First-principles data

According to DFT (r2SCAN), CsK$_{2}$LiSe$_{4}$ (Ccce, orthorhombic) has a volume of the unit cell of 1126 Å³ and a number of formula units Z of 4. According to DFT-PBE, Cu$_{2}$Zn$_{3}$O$_{5}$ (R3m, rhombohedral) has a volume of the unit cell (hexagonal axes, 30 atoms) of 362.9 Å³. According to PBE+D3(BJ), InGa$_{2}$P$_{3}$ (I-4m2, tetragonal) has a volume of the unit cell of 265.1 Å³ and a number of formula units Z of 2. At the vdW-DF2 level, Tl$_{2}$O (R-3m, rhombohedral) shows a volume of the unit cell (hexagonal axes, Z = 6) of 496.8 Å³ and a volume per atom of 27.60 Å³. At the r²SCAN+rVV10 level, Dy$_{2}$MgO$_{2}$Cl$_{4}$ (P-3m1, trigonal) shows a volume of the unit cell (Z = 1) of 182.3 Å³. At the Stillinger-Weber (force field) level, Cd$_{3}$HgTe$_{4}$ (P-43m, cubic) shows a volume of the unit cell of 271.3 Å³, a number of atoms in the cell of 8 and a volume per atom of 33.91 Å³. According to DFT-PBEsol, NbAu$_{2}$ (P6/mmm, hexagonal) has a volume of the unit cell (3 atoms) of 50.49 Å³. At the PBE0 level, RbMgZnBO3Br2 (R3) shows a volume of the unit cell (hexagonal axes, 27 atoms) of 650.3 Å³. At the r²SCAN+U level, BaMn$_{2}$Ti$_{2}$O$_{7}$ (Imm2, orthorhombic) shows a volume of the unit cell of 321.4 Å³ and a number of formula units Z of 2. At the DFT (r2SCAN) level, Gd$_{2}$Au$_{2}$Sn (P4/mbm, tetragonal) shows a volume of the unit cell (Z = 2) of 239.9 Å³. At the PBE+D3(BJ) level, GeS$_{2}$ (P4$_{2}$/nmc, tetragonal) shows a volume of the unit cell (6 atoms) of 131.9 Å³ and a volume per atom of 21.98 Å³. At the r²SCAN+rVV10 level, La2Au3As3 (P63/mcm) shows a volume of the unit cell (Z = 2) of 407.8 Å³. At the DFT (r2SCAN) level, Sr$_{3}$MgPtO$_{6}$ (R-3c, rhombohedral) shows a volume of the unit cell (hexagonal axes) of 893.6 Å³ and a number of formula units Z of 6. At the PET-OMat-S (machine-learned potential) level, TiV$_{4}$Nb (F-43m, cubic) shows a volume of the unit cell of 361.8 Å³ and a number of formula units Z of 4. At the DFT (r2SCAN) level, Ba$_{2}$ZnBi$_{2}$ (Ibam, orthorhombic) shows a volume of the unit cell of 760.6 Å³ and a number of formula units Z of 4. According to vdW-DF, HfZrTi2O8 (C222) has a volume of the unit cell of 321.6 Å³ and a number of atoms in the cell of 24. According to DFT-PBEsol, In2Ga2AlP5 (Imm2) has a volume of the unit cell of 443.3 Å³ and a number of formula units Z of 2. According to DFT (r2SCAN), B2 ThSe has a volume of the unit cell (Z = 1) of 49.18 Å³ and a volume per atom of 24.59 Å³. According to DFT (r2SCAN), Ba$_{4}$Au$_{3}$Ga (Pmm2, orthorhombic) has a volume of the unit cell of 273.5 Å³ and a number of formula units Z of 1. At the DFT (r2SCAN) level, Fe8Rh3Al (P4mm) shows a volume of the unit cell of 150.7 Å³, a number of formula units Z of 1 and a volume per atom of 12.56 Å³. According to hybrid DFT (HSE06), PtPdNi$_{2}$ (Cmmm, orthorhombic) has a volume of the unit cell (Z = 2) of 109.7 Å³. According to PET-OMat-S (machine-learned potential), Ni has a volume of the unit cell of 43.06 Å³, a number of atoms in the cell of 4 and a volume per atom of 10.76 Å³. At the DFT (r2SCAN) level, MgAl$_{2}$S$_{4}$ (I-4, tetragonal) shows a volume of the unit cell of 309.8 Å³ and a number of formula units Z of 2. At the MACE-MPA-0 (machine-learned potential) level, CdHg2ZnS4 (Amm2) shows a volume of the unit cell of 400.3 Å³ and a number of formula units Z of 2. According to DFT (r2SCAN), HgSn$_{2}$ZnTe$_{4}$ (C2/m, monoclinic) has a volume of the unit cell of 459.8 Å³, a number of formula units Z of 2 and a volume per atom of 28.74 Å³. According to MACE-MPA-0 (machine-learned potential), Hf3Zr3GaBi2 (P-62m) has a volume of the unit cell of 200.9 Å³ and a number of formula units Z of 1. At the DFT (r2SCAN) level, Ge$_{3}$S$_{2}$Se (C2/c, monoclinic) shows a volume of the unit cell (Z = 4) of 497.6 Å³. According to DFT-PBEsol, TaTiW$_{2}$ (Fm-3m, cubic) has a volume of the unit cell of 256.3 Å³ and a number of atoms in the cell of 16. According to DFT (r2SCAN), NiFeCrO$_{4}$ (Imma, orthorhombic) has a volume of the unit cell of 283.4 Å³ and a number of atoms in the cell of 28. According to r²SCAN+D3(BJ)-ATM, SrZrP2O8 (C2/m) has a volume of the unit cell of 331.2 Å³ and a number of formula units Z of 2. According to DFT (r2SCAN), Sc$_{3}$AsSe$_{2}$ (C2/c, monoclinic) has a volume of the unit cell of 490.8 Å³ and a number of atoms in the cell of 24. At the r²SCAN+rVV10 level, RbIn$_{2}$AcBr$_{6}$ (R3, rhombohedral) shows a volume of the unit cell (hexagonal axes) of 1159 Å³, a number of atoms in the cell of 30 and a volume per atom of 38.62 Å³.